Crystal; Space group; Theory; Electronic contribution to the dielectric constant; Ionic permittivity; Real part of the refractive index; Birefringence; sub-bandgap reflectance; αe [Å³ per formula unit]
CuP2O6 (copper metaphosphate); #15; r2SCAN and HSE06; 2.70; 2.94; 1.64; 0.069; 0.059; 9.27